{"formula": "orthorhombic Ni₂O₃", "sg": "Fddd", "case": "double counting: following, bands: r2scan, kelvin: 600, wavelength: 633", "xc": "r2SCAN+DMFT at 600 K with no U on the anions", "R(633 nm) from DMFT [%]": 32, "DMFT-calculated linear absorption coefficient for 633 nm light [per μm]": 27.1, "threshold energy hν for an absorption coefficient of 5 per μm (insulator, DMFT) [eV]": 0.6, "solar absorptance αs of a 200 nm thick film (DMFT) [%]": 97}